InGaAl₄Sb₂As₄ (Cm, #8)
functional: PET-OMAD-S (machine-learned potential)
volume of the unit cell (Z = 2): 616.8 Å³

CaAg₂GaS₄ (I4̄2m, #121)
functional: DFT-PBEsol
unit-cell volume (16 atoms): 322.0 Å³

Na₃BiO₄ (P2/c, #13)
functional: DFT (r2SCAN)
cell volume: 207.4 Å³
number of formula units Z: 2

Sr₂Co₃O₅ (Immm, #71)
functional: rigid-ion Morse (force field)
cell volume V (Z = 2): 261.5 Å³
volume per atom: 13.08 Å³

ScSb (P6₃/mmc, #194)
functional: r2SCAN+rVV10
cell volume V: 102.7 Å³
number of formula units Z: 2

KMg₂InCl₆ (Pmn2₁, #31)
functional: DFT (r2SCAN)
volume of the unit cell (20 atoms): 486.6 Å³

CdHg₃S₂Te₂ (Amm2, #38)
functional: PET-MAD-S 1.6 (machine-learned potential)
unit cell volume: 487.6 Å³
number of formula units Z: 2

BaCa2F6 (Immm)
functional: DFT-PBE
cell volume V (18 atoms): 289.3 Å³

GeSnSSe (R-3m)
functional: HSE03
volume of the unit cell (hexagonal axes): 559.9 Å³
number of atoms in the cell: 24
volume per atom: 23.33 Å³

Na₂BeSiO₄ (Cm, #8)
functional: DFT (r2SCAN)
cell volume: 173.9 Å³
number of formula units Z: 2

ZrPt₆Al (P4/mmm, #123)
functional: DFT-PBEsol
unit cell volume (Z = 1): 122.1 Å³

Ti₃VC₂Si₂ (Pm, #6)
functional: DFT (r2SCAN)
unit-cell volume (Z = 1): 100.9 Å³

K₂S₂ (P6̄2m, #189)
functional: r2SCAN+rVV10
cell volume: 356.5 Å³
number of formula units Z: 3
volume per atom: 29.71 Å³

La4Bi2SbAs (P2/m)
functional: r2SCAN+rVV10
conventional cell volume: 273.4 Å³
number of atoms in the cell: 8

HfTi₂Si₂ (P4/mbm, #127)
functional: DFT (r2SCAN)
volume of the unit cell: 160.0 Å³
number of formula units Z: 2

Ti₂AgCu₃ (P3m1, #156)
functional: optB86b-vdW
unit cell volume: 85.85 Å³
number of atoms in the cell: 6
volume per atom: 14.31 Å³

LaCuSnS₃ (P2₁/m, #11)
functional: DFT (r2SCAN)
remark: doubtful: it relaxed to a cell whose proportions differ from the given one's by over 8%
cell volume (12 atoms): 297.3 Å³

LiCaCd(BF4)F4 (I-4m2)
functional: DFT (r2SCAN)
volume of the conventional unit cell: 313.2 Å³
number of formula units Z: 2

Ca₂Pt₄Zn₃Al₃ (P6/mmm, #191)
functional: r2SCAN+rVV10
unit cell volume: 208.6 Å³
number of formula units Z: 1

Ti₄Fe₃Cu (Im3̄m, #229)
functional: DFT (r2SCAN)
unit-cell volume: 219.0 Å³
number of atoms in the cell: 16

Ta₄ReAu₂ (I4/mmm, #139)
functional: DFT (r2SCAN)
volume of the unit cell: 240.5 Å³
number of formula units Z: 2

HfZr3O8 (P-4m2)
functional: DFT-PBE
unit-cell volume: 137.6 Å³
number of atoms in the cell: 12

MgCrVO4 (P4122)
functional: r2SCAN+U
unit cell volume: 294.8 Å³
number of atoms in the cell: 28
volume per atom: 10.53 Å³

Nb₂PtNiSi₂ (P2₁/m, #11)
functional: DFT-PBEsol
unit cell volume: 169.0 Å³
number of atoms in the cell: 12
volume per atom: 14.08 Å³